Calculated properties

Compound	Space group	Case	Theory	Remark	Result	experiment
Sc3Zr2	C2/m	-	r2SCAN	-	orbital-resolved DOS at E_F for Sc 3d (eV⁻¹ per Sc atom) 0.69; orbital-resolved DOS at E_F for Zr 4d (eV⁻¹ per Zr atom) 0.76	-
CuAlTe2	Pm, No. 6	-	r2SCAN+rVV10	-	mean Bader effective charge Q_B of Cu 0.07 e; mean Bader effective charge Q_B of Al 2.00 e; mean Bader effective charge Q_B of Te -1.04 e	-
C2Si3	Imma, No. 74	under 4.5 GPa	PBEsol	-	mean atomic volume 11.7 Å³ per atom	-
Sc4PdAl3	P4/mmm, No. 123	-	r2SCAN	-	V_zz(Pd) -4.13 ×10²¹ V/m²; Pd quadrupolar asymmetry parameter η_Q 0.00; Pd quadrupolar coupling magnitude 65.9 MHz; highest Pd NQR frequency 19.8 MHz	-
Ba9Pb3N2	P-3m1, No. 164	-	r2SCAN	-	barium 5p occupation number per atom 6.0; band center ε_5p − E_F of occupied Ba states -14.13 eV; lead 6s occupation number per atom 1.8; band center ε_6s − E_F of occupied Pb states -7.64 eV; lead 6p occupation number per atom 4.2; band center ε_6p − E_F of occupied Pb states -0.86 eV	-
P6222 NbGe2(10-11) on Cmcm V2B3(111)	-	-	r2SCAN+rVV10	-	ideal work of separation (W_sep) 2.83 J m⁻²; minimum distance across the interface d_min 2.22 Å; work function of NbGe2 minus that of V2B3 -0.32 eV	-
Ni5O8	Imm2, No. 44	-	r2SCAN+U	-	enthalpy of formation -0.85 eV atom⁻¹	-
cryolite-type Na3MnF6	-	-	r2SCAN+U	-	Curie temperature T_C 0.69 K; mean-field estimate of the ordering temperature 0.88 K; paramagnetic Curie–Weiss temperature 0.88 K; width of the magnon spectrum 0.17 meV; spin stiffness D 0.57 meV Å²; exchange stiffness A 0.01 pJ/m	-
MnP-type ZrTe	-	at a temperature of 300 K	r2SCAN	-	cutoff frequency for 50% of the phonon heat transport in 100 nm grains 74 1/cm; cutoff frequency for 90% of the phonon heat transport in 100 nm grains 133 1/cm	-
ZnTe	F-43m, No. 216	V_{Te}	r2SCAN+rVV10 with HSE06 band edges	-	(2+/0) transition level above the valence band 0.85 eV; (2+/0) transition level below the conduction band 1.47 eV	-
3C-SiC(110)–PdSn4 interface	-	-	r2SCAN with HSE06 band edges	this method failed its lab check	Schottky barrier height for electrons 0.63 eV; Schottky barrier height for holes 1.59 eV	-
CoRh3P4S4	R3, No. 146	-	HSE06	-	computed band-gap energy 2.15 eV	-
wurtzite CdTe	P63mc	-	r2SCAN	-	hole conductivity effective mass (directional harmonic mean) 0.251 m_0	CdTe (zincblende, F-43m): hole mass = 0.66 m_e (77 K)
BaIn2Se4	Fddd, No. 70	Sn_{In}, Wyckoff site 32h, x = 0.12, y = 0.26, z = 0.75, growth conditions giving the lowest defect formation energy	r2SCAN+rVV10 with HSE06 band edges	-	formation energy in the +1 charge state with the Fermi level at the valence band maximum -1.17 eV; formation energy in the 0 charge state with the Fermi level at the valence band maximum 0.69 eV; formation energy in the -1 charge state with the Fermi level at the valence band maximum 2.76 eV	-
CuGa4	Cmmm, No. 65	-	r2SCAN	metallic, and in good metals electrons carry most of the heat	ratio of bulk to shear moduli (K/G) 4.95; longitudinal speed of sound 3.85 km/s; speed of sound (transverse waves) 1.53 km/s; mean sound speed 1.74 km/s; Θ_D 201 K; minimum lattice thermal conductivity κ_min 0.58 W/(m·K)	-
Pd2AgAs	Cmcm, No. 63	-	r2SCAN	metallic, and in good metals electrons carry most of the heat	ratio of bulk to shear moduli (K/G) 4.55; longitudinal speed of sound 3.99 km/s; speed of sound (transverse waves) 1.65 km/s; mean sound speed 1.86 km/s; Θ_D 219 K; minimum lattice thermal conductivity κ_min 0.63 W/(m·K)	-
Li2MgHg4Cd	R-3m, No. 166	-	r2SCAN	-	mean atomic volume 19.9 Å³ per atom	-
Co5Cu	P2/m	-1.5% biaxial strain in the (010) plane	MEAM (force field)	-	mean atomic volume 11.1 Å³ per atom	-
LN-type ZnTiO3	-	-1.6% [1-100] uniaxial strain	PBEsol	-	lowest zone-centre optic mode frequency (negative when imaginary) 124.0 1/cm; average electronic part of the relative permittivity 6.151; direction-averaged n(0) 2.480	-
Ta2W3Ru4	P-3m1	on the lattice of Ta2W3Mo4	AM05	doubtful	DOS within ~0.2 eV of E_F 1.189 states/eV per atom	-
Ca6Sb3O2	I4/mmm, No. 139	-	r2SCAN+rVV10	-	net magnetization 0.00 μ_B/atom	-
Zr3NiBi	P2_1/m, No. 11	-	r2SCAN	-	zirconium 4d occupation number per atom 3.1; band center ε_4d − E_F of occupied Zr states -1.81 eV; nickel 3d occupation number per atom 8.7; band center ε_3d − E_F of occupied Ni states -2.62 eV; bismuth 6s occupation number per atom 1.6; band center ε_6s − E_F of occupied Bi states -11.73 eV	-
Ta3Co2Ga3	P-62m	-	vdW-DF3-opt1	-	DOS within ~0.2 eV of E_F 0.857 states/eV per atom	-
ScCuSi	P-62m, No. 189	holes	HSE06 + SOC	-	S at carrier concentration 1e+18 cm⁻³ and T = 600 K -16 uV/K; S at carrier concentration 1e+19 cm⁻³ and T = 600 K -16 uV/K; S at carrier concentration 1e+20 cm⁻³ and T = 600 K -16 uV/K; S at carrier concentration 1e+21 cm⁻³ and T = 600 K -6 uV/K	-